Compound & Symmetry & Theory & Result \\
\hline
rhombohedral NaNpTeSe & R3m, #160 & r2SCAN+rVV10 & conventional cell volume (hexagonal axes) 355.1 Å³; number of atoms in the cell 12 \\
triclinic Nb$_{5}$Pt & P$\bar{1}$, #2 & r2SCAN & volume of the unit cell 105.0 Å³; number of formula units Z 1; volume per atom 17.50 Å³ \\
rhombohedral Ni$_{3}$ISn$_{2}$N & R3m, #160 & MACE-MPA-0 (machine-learned potential) & unit cell volume (hexagonal axes, Z = 3) 365.0 Å³ \\
monoclinic Mg$_{2}$Cd$_{4}$S$_{3}$Se$_{3}$ & Cm, #8 & HSE06 & volume of the unit cell (24 atoms) 499.3 Å³ \\